First-principles data

r²SCAN with HSE06 band edges run on m-hafnium oxide, Hf self-interstitial (Hfᵢ) (remark: further charges may be stable) finished: N_unpaired (q = +4) = 0.00, N_unpaired (q = +3) = 1, N_unpaired (q = +2) = 0.00, N_unpaired (q = +1) = 1, N_unpaired (q = 0) = 0.00
band alignment in G0W0 (on r²SCAN's bands) run on Cs₂GeAs₂(010) surface in Ibam (remark: about 0.5 eV less on a face of like energy) finished: E_vac − E_VBM at the G0W0 level = 3.19 eV, depth of the G0W0 conduction band minimum below the vacuum level at the most stable surface = 1.21 eV
DFT-r2SCAN run on Eu2H3Cl in P-3m1 finished: electron mass m* in the basal (ab) plane = 0.74 m_0, me* along c = 0.49 m_0
DFT-r2SCAN run on Ba₂SrAu₂Al₂O₅ in P1 finished: magnetic moment per atom = 0.00 Bohr magnetons per atom
DFT-PBEsol run on MoTa₂VC₂ in Pm (remark: without LO-TO splitting) finished: highest optical phonon frequency at Γ = 733 1/cm
DFT-r2SCAN run on La3Gd5O12 in I212121 finished: energy above hull (E_hull) = 14 meV per atom, atomisation energy per atom = 6.99 eV atom⁻¹, density = 6.94 g/cm3
DFT-PBEsol run on KNiRhCl6 in P-31m finished: magnetic moment per atom = 0.17 Bohr magnetons per atom
DFT-PBEsol run on Cs₂K₂OI₂ in I4/mmm finished: calculated Eg (direct) = 1.608 eV
DFT-PBEsol run on LiAl3 in R-3m finished: bulk elastic modulus = 57 GPa
r²SCAN+rVV10 with HSE06 band edges run on Ag2Al2Te3S in C2, Mg on Al's site, in the growth that favours it most finished: midgap formation energy = 0.51 eV
DFT-r2SCAN run on LaZnGa in P6₃/mmc finished: magnetic moment per atom = 0.00 Bohr magnetons per atom
r²SCAN+rVV10 run on Tl₃Mg₂NpSe₆ in C2/m, 237Np Mössbauer parameters finished: Np isomer shift δ (vs. NpAl₂) = -12 mm/s
DFT-r2SCAN run on SrCa₂Ag₃ in P4/mmm (remark: metallic, and in good metals electrons carry most of the heat) finished: bulk-to-shear modulus ratio = 2.33, longitudinal sound velocity = 3.36 km/s, vt = 1.76 km/s, vm = 1.97 km/s, Debye temp. = 196 K, minimum lattice thermal conductivity = 0.43 W/m-K
DFT-r2SCAN run on Pb₂MgSnS₄ in P2/m finished: enthalpy of formation = -0.81 eV atom⁻¹
r²SCAN + spin-orbit coupling run on B1 aluminum nitride, n-type carriers finished: max. power factor/τ (Seebeck magnitude ≥ 100 μV/K, T = 600 K) = 25 ×10¹⁰ W/(m K² s)
r²SCAN with HSE06 band edges run on Ag₂BiSbSe₄ in Imma, Ag-site Sr (Sr_{Ag}), under growth conditions most conducive to the defect, on the 4a site at (0, 0, 0) (remark: further charges may be stable) finished: formation energy at the VBM for charge state +1 = 0.21 eV, formation energy at the VBM for charge state 0 = 0.87 eV